Computed values

| Crystal | Space group | Case | Functional | Result |
|---|---|---|---|---|
| tetragonal Y-Ta-Ru-Sn compound YTaRu4Sn2 | P4/mmm, #123 | temperature: 300 | r²SCAN | τ_4ph⁻¹/τ_tot⁻¹ for heat-carrying modes (r2SCAN-BTE, T = 300 K) 7.0 %; r2SCAN BTE mean free path Λ_50 at 50% thermal conductivity accumulation at 300 K 26.4 nm; lattice thermal conductivity enhancement on isotopic purification at 300 K (r2SCAN) 12.2 % |
| monoclinic hafnium nickel arsenide Hf3Ni4As4 | Pm, #6 | temperature: 300 | r²SCAN | τ_4ph⁻¹/τ_tot⁻¹ for heat-carrying modes (r2SCAN-BTE, T = 300 K) 3.1 %; r2SCAN BTE mean free path Λ_50 at 50% thermal conductivity accumulation at 300 K 50.7 nm |